Calculated properties

Compound & Symmetry & System & Theory & Remark & Result \\
\hline
Ti8ON4 & P-4m2 & - & DFT-r2SCAN & - & E$_f$ -1.70 eV atom⁻¹ \\
SeS & No. 5 & - & DFT-r2SCAN & - & n$_b$ 2.273; index of refraction (polarization at polar angle 88° from z, azimuth 180° from x) 2.473; index of refraction (polarization at polar angle 2° from z, azimuth 0° from x) 2.941 \\
K2ThGe2O6 & C2/m & - & DFT-r2SCAN & - & theoretical energy band gap 4.49 eV \\
Pm-3m ScAl3(100) on R-3m CaCN2(01-12) & - & - & r2SCAN+rVV10 & this method failed a lab check: work of separation & work per unit area to separate the interface into two free surfaces 0.72 J m⁻² \\
Y-Zn-Sn compound YZnSn$_2$ & No. 123 & - & DFT-r2SCAN & - & incompressibility 66 GPa \\
thiospinel CuRh$_2$S$_4$ & - & - & HSEsol & - & E$_f$ -0.66 eV atom⁻¹ \\
Ni-Ir compound Ni$_4$Ir$_3$ & No. 139 & (101) slab, top layer Ni, then Ir, Ni, Ir, Ni and Ir & DFT-r2SCAN & - & work function 4.67 eV \\
SbN9 & R-3 & at 2 GPa & HSE06+D3 & - & volume strain ε$_V$ -10.40 % \\